compound, symmetry, case, method, result
Zn2Cd2SSe2Te, Amm2, -, Stillinger-Weber (force field), lowest optical phonon at the zone centre (negative if imaginary) 72.82 cm⁻¹
monoclinic Ga2O3, -, "N on the O site (N(O)), site 4i at 0.5 0 0.76", DFT-HSE06, zero phonon line (hole capture at charge -1) 2.97 eV; relaxation energy (hole capture at charge -1) 1.08 eV; mean phonon energy (hole capture at charge -1) 59 meV; lower bound on the Huang Rhys factor (hole capture at charge -1) 18.3; classical barrier to nonradiative capture (hole capture at charge -1) 0.84 eV; emission peak if radiative (hole capture at charge -1) 1.90 eV
LaRuSb3, Pbcm, -, r²SCAN+rVV10, formation energy -0.71 eV per atom
Rb4US5, I4, -, r²SCAN+rVV10 shifted to the HSE06 gap, refractive index at long wavelengths 2.07; electronic permittivity 4.28; refractive index at 589 nm 2.25; birefringence at long wavelengths 0.126; birefringence at 589 nm 0.166; onset of direct absorption at 1 per μm 2.53 eV